Calculated properties

BEEF-vdW gives orthorhombic Rh$_{3}$AsP (space group I2$_{1}$2$_{1}$2$_{1}$) a cell volume V of 301.2 Å³, a number of atoms in the cell of 20 and a volume per atom of 15.06 Å³.

LDA predicts that monoclinic Ra$_{2}$LaBiO$_{6}$ (space group C2/m) has a unit cell volume (20 atoms) of 339.3 Å³.